| Crystal | Method | Remark | Result |
|---|---|---|---|
| interface of GaP0.125Sb0.875 with CdS0.625Se0.375 on InP(110) | HSE06 + SOC | this method failed a lab check: barrier for electrons | electron barrier from the first layer into the second -0.681 eV |
| In0.375Ga0.625As/AlAs on AlAs(001) | HSE06 + SOC | - | electron barrier from the first layer into the second 0.460 eV; hole barrier from the first layer into the second 0.719 eV; computed first layer's gap 0.813 eV; computed second layer's gap 1.99 eV |
| interface of MgS with MgS0.875Te0.125 on GaAs(110) | HSE06 + SOC | - | electron barrier from the first layer into the second -0.049 eV; hole barrier from the first layer into the second -1.044 eV; computed first layer's gap 4.532 eV; computed second layer's gap 3.440 eV |
| interface of In0.375Ga0.625As with In0.625Al0.375As on InP(001) | HSE06 + SOC | - | electron barrier from the first layer into the second 0.339 eV; hole barrier from the first layer into the second 0.208 eV; computed first layer's gap 0.602 eV; computed second layer's gap 1.149 eV |